Simulation summary

BSeF [P3m1] was studied in rev-vdW-DF2, where its volume of the unit cell equals 47.65 Å³, its number of formula units Z equals 1 and its volume per atom equals 15.88 Å³. MnFePt$_{6}$ [P4/mmm] was studied in CHGNet 0.3.0 (machine-learned potential), where its unit cell volume (8 atoms) equals 119.9 Å³. strontium oxide [P6$_{3}$/mmc] was studied in GGA-PBEsol, where its conventional cell volume equals 66.60 Å³ and its number of formula units Z equals 2. Within r2SCAN+U, Ac2ZnFeO6 [C2/m] is found to have a unit cell volume of 250.2 Å³ and a number of formula units Z of 2. Hf$_{2}$Nb$_{2}$CN$_{2}$ [Imm2] was studied in MACE-MPA-0 (machine-learned potential), where its unit cell volume (14 atoms) equals 180.2 Å³. Within r²SCAN, IrNi$_{3}$Cu$_{6}$Al$_{2}$ [P3m1] is found to have a unit-cell volume of 141.4 Å³, a number of atoms in the cell of 12 and a volume per atom of 11.78 Å³. InCrF$_{3}$ [I4/mcm] was studied in r2SCAN+U, where its unit cell volume equals 307.0 Å³ and its number of formula units Z equals 4. Within GGA-PBEsol, Sr2N [R-3m] is found to have a unit cell volume (hexagonal axes) of 258.2 Å³ and a number of formula units Z of 3. Within r2SCAN+D3(BJ), C$_{3}$H$_{6}$S [P2$_{1}$/c] is found to have a volume of the conventional unit cell (40 atoms) of 396.1 Å³ and a volume per atom of 9.903 Å³. Within PET-OMAD-S (machine-learned potential), Cd$_{2}$Mg$_{2}$STe$_{3}$ [Pmm2] is found to have a conventional cell volume of 247.2 Å³ and a number of atoms in the cell of 8. Within GGA-PBE, Cd$_{2}$AgZn [Fm-3m] is found to have a cell volume V of 305.2 Å³ and a number of formula units Z of 4. ZnInON [P3m1] was studied in r²SCAN, where its conventional cell volume equals 55.60 Å³ and its number of atoms in the cell equals 4. Within GGA-PBEsol, yttrium chloride [P6$_{3}$/m] is found to have a volume of the conventional unit cell (Z = 2) of 184.0 Å³. Within r²SCAN, Lu4AlSiNO8 [P21/c] is found to have a unit cell volume (60 atoms) of 769.0 Å³. Within HSE, Fe7Co [R-3m] is found to have a cell volume (hexagonal axes, 24 atoms) of 291.5 Å³. TiRh$_{2}$Al$_{3}$ [P4/mmm] was studied in GGA-PBEsol, where its conventional cell volume equals 84.34 Å³, its number of atoms in the cell equals 6 and its volume per atom equals 14.06 Å³. Within r²SCAN, TcAlGe [Cmcm] is found to have a unit cell volume (Z = 4) of 170.3 Å³ and a volume per atom of 14.19 Å³. BaLa$_{2}$PtO$_{5}$ [P4/mbm] was studied in r²SCAN, where its unit-cell volume equals 283.7 Å³ and its number of formula units Z equals 2. Mg$_{3}$Y$_{6}$Al$_{2}$In [Immm] was studied in PET-OMAD-S (machine-learned potential), where its volume of the unit cell (24 atoms) equals 592.7 Å³. Within r²SCAN, Ta$_{6}$InSn [Pm-3] is found to have a cell volume (8 atoms) of 149.1 Å³ and a volume per atom of 18.64 Å³. Ba$_{2}$Ca$_{2}$Hg [I4/mmm] was studied in r²SCAN, where its unit cell volume (Z = 2) equals 447.1 Å³ and its volume per atom equals 44.71 Å³. PbHfS$_{3}$ [Pm-3m] was studied in r²SCAN, where its unit cell volume equals 120.5 Å³, its number of formula units Z equals 1 and its volume per atom equals 24.10 Å³. CdZrZn$_{2}$ [P4/mmm] was studied in r2SCAN+SOC, where its volume of the conventional unit cell (Z = 1) equals 71.55 Å³ and its volume per atom equals 17.89 Å³. Mn(BF$_{4}$)F [P4/n] was studied in r2SCAN+U+rVV10, where its cell volume (Z = 2) equals 166.0 Å³. Ga$_{5}$P$_{2}$As$_{2}$Sb [I-4m2] was studied in PET-OMAD-S (machine-learned potential), where its cell volume V equals 453.4 Å³ and its number of formula units Z equals 2. Cd2HgSSe2 [Imm2] was studied in PET-OMAD-S (machine-learned potential), where its cell volume V equals 326.0 Å³ and its number of atoms in the cell equals 12. As$_{8}$S$_{3}$ [R-3m] was studied in r2SCAN+rVV10, where its unit-cell volume (hexagonal axes, Z = 3) equals 721.4 Å³ and its volume per atom equals 21.86 Å³. CaLa3Rh2 [C2/m] was studied in r²SCAN, where its volume of the conventional unit cell equals 764.9 Å³, its number of atoms in the cell equals 24 and its volume per atom equals 31.87 Å³. LiAlGeSe4 [I-4] was studied in r2SCAN+rVV10, where its conventional cell volume equals 348.3 Å³ and its number of formula units Z equals 2. Within r²SCAN, Ti2TaC3 [Pnma] is found to have a unit-cell volume (24 atoms) of 251.8 Å³ and a volume per atom of 10.49 Å³. RbBaTaSe$_{4}$ [P2$_{1}$/m] was studied in GGA-PBE, where its cell volume V equals 511.0 Å³ and its number of atoms in the cell equals 14. Hg$_{2}$SSe [P3m1] was studied in optB88-vdW, where its unit cell volume equals 229.3 Å³ and its number of formula units Z equals 2.